Computed values

formula & functional & T_Debye [K] & measured \\
\hline
pyrite-type PtSb₂ & B3LYP & 282 & Debye temperature = 325 K (single crystal, 300 K, calorimetric, approximate, n-type, n = 2.26e18 cm-3 at 77 K, heat capacity) \\